DFT results

| Formula | Space group | System | Functional | Remark | Result | expt. |
|---|---|---|---|---|---|---|
| CoVO4 | C2/m | at 300 K | r2SCAN+U | - | κ_L along a in a single 100 nm grain 11 W/m·K; lattice thermal conductivity κ_L of an individual 100 nm crystallite along the b axis 16 W/m·K; c-axis lattice thermal conductivity of a single 100 nm grain 8.7 W/m·K | - |
| Bi2 Ce1 Li2 Na1 | P-3m1 | - | r2SCAN+rVV10 | - | principal component of the electric field gradient at the sodium site -0.152 ×10²¹ V/m²; quadrupole asymmetry parameter for sodium 0.00; magnitude of e²qQ/h at the Na site 0.382 MHz; Na NQR frequency ν_NQR (highest line) 0.191 MHz; principal component of the electric field gradient at the lithium site 0.035 ×10²¹ V/m²; quadrupole asymmetry parameter for lithium 0.00 | - |
| Ca4 In1 O5 | I4/m | - | DFT (r2SCAN) | - | Ca 3d partial density of states at the Fermi level per eV per Ca atom 0.013; In 5s partial density of states at the Fermi level per eV per In atom 0.37; In 5p partial density of states at the Fermi level per eV per In atom 0.043; O 2p partial density of states at the Fermi level per eV per O atom 0.059 | - |
| Ba1 O6 Ru1 Ti1 | P312 | - | DFT (r2SCAN) | - | distance to the convex hull 62 meV per atom; cohesive energy (E_coh) 5.62 eV atom⁻¹; density 4.79 g/cm^3 | - |
| MgSnAs2 | Pna21 | - | DFT (r2SCAN) | - | lowest zone-center optical phonon frequency (negative if imaginary) 48.81 1/cm | - |
| Ga1 Ir4 La2 Pb3 | P-4m2 | - | TASK | - | average DOS within approximately ±0.2 eV of the Fermi level 0.505 states/eV per atom | - |
| Zr5TaSb2 | I4/mcm | - | DFT (r2SCAN) | - | E_form -0.54 eV atom⁻¹ | - |
| Au1 In1 Pt1 Sc1 | F-43m | - | DFT (r2SCAN) | - | 3d-projected electron count per Sc site in the occupied bands 1.8; E_F-referenced center of mass of the occupied Sc 3d partial DOS -2.76 eV; 5d-projected electron count per Pt site in the occupied bands 9.1; E_F-referenced center of mass of the occupied Pt 5d partial DOS -3.27 eV; 5d-projected electron count per Au site in the occupied bands 9.6; E_F-referenced center of mass of the occupied Au 5d partial DOS -5.25 eV | - |
| Nb1 Sn1 Ti2 | Fm-3m | - | PET-OMat-S (machine-learned potential) | - | E_form -0.27 eV atom⁻¹ | - |
| stibioclaudetite (SbAsO3) | - | - | r2SCAN+rVV10 | - | magnitude of e²qQ/h at the As site 208 MHz; As NQR frequency ν_NQR (highest line) 104 MHz | - |
| ScNiCuSn | F-43m | - | DFT (r2SCAN) | - | elastic stiffness C11 162 GPa; elastic stiffness C12 110 GPa; elastic stiffness C44 77.8 GPa | - |
| Ba3 O4 Pb1 | C2/m | - | DFT (r2SCAN) | - | 2p-projected electron count per O site in the occupied bands 5.2; VBM-referenced center of mass of the occupied O 2p partial DOS -1.85 eV | - |
| Na1 P2 S6 V1 | Fdd2 | - | DFT (r2SCAN) | - | local magnetic moment on V 1.73 μ_B | - |
| Ca1 In2 P2 | R-3m | hole transport | HSE06 with spin–orbit coupling | - | maximum PF/τ at 300 K 4.0 ×10¹⁰ W/(m K² s); maximum PF/τ at 600 K 10 ×10¹⁰ W/(m K² s); maximum PF/τ at 900 K 17 ×10¹⁰ W/(m K² s) | - |
| Cl6 Cu1 Rb2 Sc1 | Fm-3m | - | r2SCAN+rVV10 | - | conduction-band density-of-states effective mass 19 m₀; N_C (300 K) 2e+21 cm^-3; energy difference between the first and second conduction bands 0.00 eV; m_h 2.2 m₀; m*_DOS,h 13 m₀; effective density of states in the valence band at 300 K 1.2e+21 cm^-3 | - |
| La2 O1 | P4/mmm | - | DFT (r2SCAN) | - | volume-normalised absorption cross-section of a small spherical particle in water over 400–700 nm 27 μm²/μm³; volume-normalised absorption cross-section of a small spherical particle in water over 700–1350 nm 3.9 μm²/μm³ | - |
| alpha-AuSe | C2/m | - | r2SCAN with spin–orbit coupling | The undoped crystal's own electrons and holes change the coefficient by 10 μV/K or more up to 10²¹ per cm³ at 300 K, up to 10²¹ at 600 K and up to 10²¹ at 900 K, and the second set's often at heavier doping and lower temperature too. Those values, of which some even have their sign reversed, hang on the overlap, and on giving electrons and holes the same relaxation time. r2SCAN can close a real gap. HSE06 gives these bands no gap | ratio of electrical conductivity to relaxation time at 300 K without doping 62 ×10¹⁸ per Ω m s; ratio of electrical conductivity to relaxation time at 600 K without doping 63 ×10¹⁸ per Ω m s; ratio of electrical conductivity to relaxation time at 900 K without doping 66 ×10¹⁸ per Ω m s | - |
| NaRhO2(0001) on top of Sr3SiO5(110) | - | - | r2SCAN+rVV10 with HSE06 band edges | - | VBO (film relative to the substrate) 0.90 eV; CBO (film relative to the substrate) -1.47 eV | - |
| F6 Hf1 Sn1 | C2/m | - | DFT (r2SCAN) | - | minimum Hf–F interatomic distance 2.00 Å; minimum Sn–F interatomic distance 2.40 Å | - |
| Sr2GdCu2NbO8 | I4/mcm | - | r2SCAN+U | - | principal component of the electric field gradient at the strontium site 1.14 ×10²¹ V/m²; quadrupole asymmetry parameter for strontium 0.62; magnitude of e²qQ/h at the Sr site 8.39 MHz; Sr NQR frequency ν_NQR (highest line) 1.35 MHz; principal component of the electric field gradient at the gadolinium site -5.96 ×10²¹ V/m²; quadrupole asymmetry parameter for gadolinium 0.00 | - |
| Pt1 S8 Sn2 Ti1 | P-3m1 | In_Sn defect, 1 out of 6 | r2SCAN+D3(BJ) | - | a-axis lattice constant 3.586 Å; unit cell dimension c 22.15 Å; average distance from the impurity site to the 6 nearest atoms 2.585 Å; relative change in volume per atom -2.123 % | - |
| Ba2 Ge3 Zn6(10-10) slab | P-62m | - | DFT (r2SCAN) | on (10−10), N next to Ba, H to Ge | DFT-r2SCAN energy of side-by-side NH3 dissociation products -0.41 eV | - |
| Ba6 P3 Sb1 | P21/m | for T = 300 K | r2SCAN+rVV10 | - | median mean free path (MFP) of heat-conducting phonons 16 nm; median v_g (heat carriers) 1.4 km/s; median τ of heat-carrying phonons 10 ps | - |
| C2 Mg1 O6 Tl2 | R-3 | - | r2SCAN with spin–orbit coupling | - | spin-orbit-induced spin splitting in the valence band 0.00 meV; coefficient α of the SOC-induced valence-band spin splitting 0.00 eV Å; spin splitting of the conduction band 0.00 meV; CB spin-splitting coefficient α 0.00 eV Å | - |
| C4 Nb1 V3 | Pm-3m | - | PET-OMAD-S (machine-learned potential) | - | G_VRH 172.2 GPa; modulus of elasticity (Hill average) 433.2 GPa; C11 596.1 GPa; C12 149.2 GPa; C44 144.5 GPa; Hill-averaged Poisson ratio 0.258 | - |
| Ca7 F1 Nb1 O17 Si4 | Pc | - | DFT (r2SCAN) | signs depend on the cell's orientation | linear electrooptic coefficient r51 (electronic only) -0.03 pm/V; linear electrooptic coefficient r11 (electronic only) -0.07 pm/V; linear electrooptic coefficient r31 (electronic only) -0.07 pm/V; linear electrooptic coefficient r53 (electronic only) -0.07 pm/V; linear electrooptic coefficient r21 (electronic only) -0.05 pm/V; linear electrooptic coefficient r23 (electronic only) 0.07 pm/V | - |
| Mg2 O6 Sn1 V1 | P1 | - | r2SCAN+U | - | local magnetic moment on V 0.77 μ_B | - |
| Fe3 Ga1 Ge2 | P6/mmm | - | DFT (r2SCAN) | - | mean coefficient of linear thermal expansion at 1000 K 12.6 ×10⁻⁶ K⁻¹; mean coefficient of linear thermal expansion at 1300 K 12.8 ×10⁻⁶ K⁻¹ | - |
| InAlRuO6 | P-31c | at 300 K | DFT (r2SCAN) | metallic, and in good metals electrons carry most of the heat; the lattice part leaves out scattering by electrons, so may be too high | κ_L along a in a single 100 nm grain 6.3 W/m·K; lattice thermal conductivity κ_L of an individual 100 nm crystallite along the b axis 6.3 W/m·K; c-axis lattice thermal conductivity of a single 100 nm grain 5.2 W/m·K | - |
| CsCl-type cesium bromide | - | - | BLYP | of the electrons alone, at long wavelengths | real part of the refractive index 1.66; birefringence magnitude 0.000 | refractive index 1.66 |
| CsRhMo2O8 | C2/m | - | DFT (r2SCAN) | - | conduction-band effective mass 1.20 m₀ | - |
| Al1 Co4 Ga3 | P4/mmm | - | DFT (r2SCAN) | - | principal component of the electric field gradient at the aluminum site 0.57 ×10²¹ V/m²; quadrupole asymmetry parameter for aluminum 0.00; magnitude of e²qQ/h at the Al site 2.03 MHz; Al NQR frequency ν_NQR (highest line) 0.608 MHz | - |